DFT results

Within r2SCAN, CoCuP2Zr4 (space group No. 6) is found to have a Vzz(Co) of -2.52 ×10²¹ V/m², an asymmetry parameter of the electric field gradient at Co of 0.51, a Co quadrupolar coupling magnitude of 25.6 MHz, a highest Co NQR frequency of 5.34 MHz, a Vzz(Cu) of 3.13 ×10²¹ V/m² and an asymmetry parameter of the electric field gradient at Cu of 0.60.
Within HSE06, Ba2O18Pt7 (space group No. 2) is found to have a calculated minimum direct energy gap of 0.72 eV.
Within r2SCAN, LiBrO4·H2O (space group No. 15) is found to have an atomic volume of 10.9 A^3/atom.
Within r2SCAN, ordered HfGa1.5Al0.5 (space group No. 65) is found to have a real part of the relative permittivity at 633 nm of 4.3 and a dielectric loss factor ε″ at 633 nm wavelength of 23.
Sn on Bi's site in epsilon-Bi2O3 (space group Pccn) was studied in r2SCAN with HSE06 band edges, where its 0–0 transition energy for electron capture starting from charge state 0 equals 1.66 eV, its relaxation energy for electron capture in charge state 0 equals 1.08 eV, its average vibrational quantum for electron capture by a centre of charge 0 equals 40 meV, its HR factor S, lower limit (e⁻ capture, charge state 0) equals 26.9 and its classical nonradiative multiphonon (NMP) barrier for electron capture in charge state 0 equals 0.08 eV.
Within r2SCAN, Ca6GeIn5 (space group No. 65) is found to have an average Bader volume per Ca atom of 15.3 Å3, an average Bader volume per In atom of 39.4 Å3 and an average Bader volume per Ge atom of 39.5 Å3.
BaHfN2 (space group No. 129) was studied in DD-r2SCANH with spin-orbit coupling, where its bandgap difference (lowest direct − fundamental, DD-r2SCANH) equals 0.00 eV.
Pm-3n Nb3Ge(111) on P63/mmc SrAgP(0001) was studied in r2SCAN+rVV10 (remark: this method failed a lab check: work of separation), where its interfacial work of separation equals 2.55 J/m².
Ga3Mg2SiY6 (space group No. 107) (-0.8% biaxial strain in the (001) plane) was studied in PBEsol, where its average DOS within approximately ±0.4 eV of the Fermi level equals 0.664 states/eV per atom, its E_strained − E_unstrained equals 0.553 meV per atom and its direction-averaged in-plane stress σip (positive for tension) equals -0.477 GPa.
Within r2SCAN+rVV10 with HSE06 band edges, orthorhombic LaOS(111) on top of orthorhombic BaSi2O5(100) is found to have a valence band lineup (LaOS measured from BaSi2O5) of 3.59 eV and a conduction band lineup (LaOS measured from BaSi2O5) of -0.57 eV.
Within r2SCAN+rVV10, tetragonal MoSi2(001) grown on tetragonal Ca4Sb2O(001) is found to have a closest atomic contact across the interface of 3.11 Å and a dipole potential step across the interface of 1.44 eV.
NiSeSi3Y2 (space group No. 63) was studied in r2SCAN, where its density ρ equals 5.09 g/cm³, its cohesive energy Ec equals 5.22 eV/atom and its Fermi-level density of states equals 0.359 per eV per atom.
Within rSCAN, ordered SnS0.2Te0.8 (space group No. 12) is found to have an atomic volume of 30.6 A^3/atom.
Within r2SCAN+U, BrCl6K2U (space group No. 1) is found to have a 3p orbital population per K atom (occupied states) of 6.0, a DOS-weighted average of E − E_VBM over occupied K 3p states of -12.60 eV, a 6d orbital population per U atom (occupied states) of 2.5, a 5f orbital population per U atom (occupied states) of 2.6, a DOS-weighted average of E − E_VBM over occupied U 5f states of -2.24 eV and a 4p orbital population per Br atom (occupied states) of 5.8.
Within r2SCAN+rVV10, cubic Pt(100) grown on hexagonal GdInO3(10-10) is found to have a closest atomic contact across the interface of 2.05 Å and a dipole potential step across the interface of 1.69 eV.
ScNi15Ge4 (space group P4/mmm) was studied in r2SCAN, where its 3d orbital population per Sc atom (occupied states) equals 2.1, its EF-referenced center of mass of the occupied Sc 3d partial DOS equals -2.60 eV, its 3d orbital population per Ni atom (occupied states) equals 8.9, its EF-referenced center of mass of the occupied Ni 3d partial DOS equals -1.96 eV, its 4s orbital population per Ge atom (occupied states) equals 1.5 and its EF-referenced center of mass of the occupied Ge 4s partial DOS equals -9.82 eV.